Computed values

Se8 Ta1 Zr3 [R3̄m]; rVV10; unit cell volume (hexagonal axes): 925.0 Å³; number of formula units Z: 3
B2 Ba1 Ir2 [I4/mmm]; PBE; unit cell volume: 179.3 Å³; number of atoms in the cell: 10